Simulation summary

r2SCAN + SOC gives holes in the valence band of Al2Mo3O12 (Pbcn) a Seebeck coefficient at 300 K and a carrier concentration of 1e+18 cm⁻³ of 674 uV/K, a Seebeck coefficient at 300 K and a carrier concentration of 1e+19 cm⁻³ of 476 uV/K, a Seebeck coefficient at 300 K and a carrier concentration of 1e+20 cm⁻³ of 283 uV/K and a Seebeck coefficient at 300 K and a carrier concentration of 1e+21 cm⁻³ of 111 uV/K.